Simulation summary

Within r2SCAN+U, Ba4CaMn2O9 (P321, trigonal) is found to have an ab-plane effective electron mass of 14 m_e and an electron m* (∥ c) of 9.3 m_e.

Within r2SCAN+U, La2MgWO6 (P-1) is found to have a me* at 2° from c of 2.2 m_e, an electron effective mass at 15° from the normal to the bc plane of 8.3 m_e and an electron effective mass along an axis tilted 19 degrees from [11−1] of 31 m_e.

Within DFT-r2SCAN, BaZn2V2O8 (P-3, trigonal) is found to have an ab-plane effective electron mass of 6.0 m_e and an electron m* (∥ c) of 15 m_e.

Within r2SCAN+rVV10, Sr2GeCl6 (P21/c, monoclinic) is found to have a b-axis electron effective mass of 0.94 m_e, a me* at 11° from c of 2.5 m_e and an electron effective mass at 11° from the normal to the bc plane of 12 m_e.

Rb3UPu2Se6 (C2/m, monoclinic) was studied in r2SCAN+rVV10, where its conduction-band effective mass along a equals 5.9 m_e and its b-axis electron effective mass equals 10 m_e.

SrMgTe2 (R-3m, rhombohedral) was studied in r2SCAN+rVV10, where its ab-plane effective electron mass equals 0.49 m_e and its electron m* (∥ c) equals 0.30 m_e.

RaGeF6 (R-3) was studied in DFT-r2SCAN, where its ab-plane effective electron mass equals 0.52 m_e and its electron m* (∥ c) equals 0.58 m_e.

NaCrF4 (P21/c) was studied in r2SCAN+U, where its electron m* (∥ c) equals 0.86 m_e and its b-axis electron effective mass equals 21 m_e.

C6H8N2O4 (P21/c, monoclinic) was studied in r2SCAN+rVV10, where its conduction-band effective mass along a equals 2.7 m_e and its b-axis electron effective mass equals 9.9 m_e.

Within DFT-r2SCAN, CoPSe (P21/c, monoclinic) is found to have an electron m* at 3° relative to the a axis of 0.81 m_e, a b-axis electron effective mass of 0.89 m_e and an electron effective mass at 3° from c* of 1.6 m_e.

CaZrTi2O7 (C2/c) was studied in DFT-r2SCAN, where its conduction-band effective mass along a equals 2.8 m_e, its b-axis electron effective mass equals 6.1 m_e and its effective electron mass along c* equals 44 m_e.

Within DFT-r2SCAN, Na3ScAl2Se6 (C2/m, monoclinic) is found to have a conduction-band effective mass along a of 0.56 m_e, a b-axis electron effective mass of 0.61 m_e and an effective electron mass along c* of 22 m_e.